r²SCAN gives a P interstitial in Cd₅HgO₆ (No. 12) a volume change on inserting one P atom of 48.5 Å³ and a net spin moment change of the simulation cell after inserting one phosphorus atom of 0.00 μ_B.